At the PBEsol+DMFT level, TiAuAl (P63/mmc) shows an electronic heat capacity coefficient γ of 12.933 mJ/(mol K²).

At the PBEsol+DMFT level, PdCuBr6 (C2/m) shows an electronic heat capacity coefficient γ of 12.104 mJ/(mol K²).